First-principles data

[r2SCANh, of the electrons alone, at long wavelengths] SrCN2 (C2/m): linear birefringence = 0.290, index of refraction = 1.732
[HSE06, on the structure from r2SCAN+U, of the electrons alone, at long wavelengths] clinopyroxene CaFeSi2O6: linear birefringence = 0.029, index of refraction = 1.733 [lab value: size of the birefringence = 0.025 (hedenbergite, single crystal, at 589 nm, natural mineral, gamma minus alpha), refractive index = 1.73 (hedenbergite, at 589 nm, single value)]
[HSE06, of the electrons alone, at long wavelengths] Ca3Mo2O9 (No. 15): linear birefringence = 0.132, index of refraction = 2.045